Computed values

| Crystal | Symmetry | Case | Method | Surface IP [eV] |
|---|---|---|---|---|
| CsO4Br | I41/amd | (001) surface, 18.5 Å film | MGGAC | 7.93 |